DFT results

1. 1T-LiTiS2 (P-3m1), start: PBEsol: G₀W₀@PBEsol G0W0 quasiparticle weight at the Fermi level (PBEsol starting point) 0.588, band narrowing at EF from PBEsol to G0W0 3 %, occupied band width W_occ (G0W0 starting from PBEsol) 6.90 eV